AgZnInTe3 (Cm) by DFT (r2SCAN) -> EPC constant λ at a p-type doping level of 0.1 holes/atom (r2SCAN) 0.22, logarithmic average phonon frequency ω_log at 0.1 holes per atom in r2SCAN 6.0 meV, superconducting T_c from an anisotropic r2SCAN calculation at a hole concentration of 0.1 per atom 0.0 K, superconducting T_c at 0.1 holes/atom (r2SCAN) 0.0 K